Computed values

## Hf5NbN6 (C2/m, #12)
DFT-PBEsol results
unit cell volume: 270.5 Å³
number of atoms in the cell: 24
volume per atom: 11.27 Å³

## Cs2CdPH (P2_1/m, #11)
DFT (r2SCAN) results
unit cell volume (Z = 2): 333.0 Å³

## ReCr5 (P-1, #2)
DFT-PBEsol results
unit cell volume: 70.75 Å³
number of formula units Z: 1
volume per atom: 11.79 Å³

## Cd4SnTe5 (Imm2)
MACE-MPA-0+D3(BJ) (machine-learned potential) results
remark: doubtful: it relaxed to a cell whose proportions differ from the given one's by over 8%
unit cell volume: 730.3 Å³
number of atoms in the cell: 20
volume per atom: 36.52 Å³

## SnSi4C5 (R3m, #160)
GFN1-xTB (tight binding) results
unit cell volume (hexagonal axes): 349.5 Å³
number of formula units Z: 3

## BaTaO3 (Pm-3m, #221)
revTPSS results
unit cell volume (5 atoms): 68.82 Å³

## GaB2As2Sb (P3m1, #156)
DFT (r2SCAN) results
unit cell volume: 108.8 Å³
number of atoms in the cell: 6
volume per atom: 18.13 Å³

## HfZr2O5Te (P-3m1, #164)
r2SCAN+rVV10 results
unit cell volume (Z = 2): 250.2 Å³
volume per atom: 13.90 Å³

## Zr2InN (R3m)
DFT-PBEsol results
unit cell volume (hexagonal axes, 12 atoms): 204.6 Å³

## Lu2TeS (R-3m)
DFT (r2SCAN) results
unit cell volume (hexagonal axes, 12 atoms): 278.9 Å³

## Mg3GaO (Pm-3m, #221)
HISS results
unit cell volume (Z = 1): 76.03 Å³

## Si3GeSn2 (P3m1, #156)
DFT (r2SCAN) results
unit cell volume (Z = 1): 149.2 Å³
volume per atom: 24.87 Å³